First-principles data

Crystal & Space group & Method & Volume of the unit cell [Å³] & Number of formula units Z & Volume per atom [Å³] \\
\hline
La3GaCrS7 & P63 & r2SCAN & 550.1 & 2 & 22.92 \\